monoclinic AgGaS<sub>4</sub>Zn<sub>2</sub> in No. 5 | HSE06 | volume of the unit cell: 332.5 Å³ | number of formula units Z: 2
orthorhombic Ni<sub>10</sub>Se<sub>4</sub>SiSn in No. 65 | r2SCAN+rVV10 | unit cell volume: 467.9 Å³ | number of formula units Z: 2 | volume per atom: 14.62 Å³
triclinic LaNi<sub>2</sub>Te<sub>5</sub>Y in No. 1 | r2SCAN+rVV10 | volume of the unit cell (72 atoms): 1907 Å³
monoclinic Mn<sub>2</sub>O<sub>5</sub>V in No. 15 | PBE+U | cell volume (32 atoms): 351.0 Å³
orthorhombic La<sub>2</sub>O<sub>5</sub>Sr<sub>2</sub> in No. 63 | r2SCAN | volume of the conventional unit cell (Z = 4): 629.6 Å³
γ-Cu<sub>3</sub>Sn in No. 225 | r2SCAN | cell volume: 225.0 Å³ | number of atoms in the cell: 16 | volume per atom: 14.06 Å³
orthorhombic CdMg<sub>3</sub>Te<sub>4</sub> in No. 25 | MACE-MPA-0 (machine-learned potential) | volume of the unit cell (8 atoms): 280.0 Å³
Mn4Fe3NiGe4 in Imm2 | SevenNet-0 (machine-learned potential) | unit-cell volume (Z = 2): 299.2 Å³ | volume per atom: 12.47 Å³